| formula | symmetry | theory | remark | semilocal Eg(surface)/Eg(bulk) [%] |
|---|---|---|---|---|
| Ba4Ge5Si3O20 | No. 1 | derived from a search for surface states (r2SCAN) | may differ on a face or cut of like energy | 92 |